First-principles data

| crystal | theory | remark | result |
|---|---|---|---|
| Re (0001)–BaWO$_4$ (001) (scheelite type) interface | r²SCAN+rVV10 with HSE06 band edges | - | electron barrier 2.02 eV |
| ZrOs contact on AlN (000$\bar{1}$) | r²SCAN with HSE06 band edges | this method failed its lab check | electron barrier 2.64 eV; hole barrier 2.97 eV |
| Ni3Al on Si(001) | r²SCAN with HSE06 band edges | this method failed its lab check | electron barrier 0.48 eV; hole barrier 0.64 eV |
| monoclinic MoTe$_2$ (001) on a trigonal BaMg$_2$Sb$_2$ (10$\bar{1}$1) substrate | r²SCAN+rVV10 with HSE06 band edges | this method failed a lab check: a barrier's change between two metals on one substrate | electron barrier 1.26 eV; hole barrier -0.0911 eV |